Simulation summary

Within r2SCAN+rVV10, La8AsSe3S4 [R-3m] is found to have a band centre from the Fermi level (filled shells, As 4p) of -2.66 eV, an electrons per atom (filled shells, Se 4p) of 4.5, a band centre from the Fermi level (filled shells, Se 4p) of -4.24 eV, an electrons per atom (filled shells, S 3p) of 4.5 and a band centre from the Fermi level (filled shells, S 3p) of -4.71 eV.
CuNb4C2S4 [P3m1] was studied in r2SCAN+rVV10, where its band centre from the Fermi level (filled shells, S 3p) equals -4.01 eV.
TlAgMn2Br8 [P-3] was studied in r2SCAN+U+rVV10, where its band centre from the Fermi level (filled shells, Mn 3d) equals -3.31 eV, its electrons per atom (filled shells, Br 4p) equals 5.4 and its band centre from the Fermi level (filled shells, Br 4p) equals -1.97 eV.
Within r2SCAN+rVV10, La4BiTe2Se [P2/m] is found to have a band centre from the Fermi level (filled shells, Bi 6p) of -2.44 eV, an electrons per atom (filled shells, Te 5s) of 1.6, a band centre from the Fermi level (filled shells, Te 5s) of -12.14 eV, an electrons per atom (filled shells, Te 5p) of 4.4, a band centre from the Fermi level (filled shells, Te 5p) of -3.90 eV and an electrons per atom (filled shells, Se 4p) of 4.5.
Within r2SCAN+rVV10, Hf2SbTe2 [R-3m] is found to have a band centre from the Fermi level (filled shells, Te 5s) of -11.59 eV, an electrons per atom (filled shells, Te 5p) of 4.3 and a band centre from the Fermi level (filled shells, Te 5p) of -3.17 eV.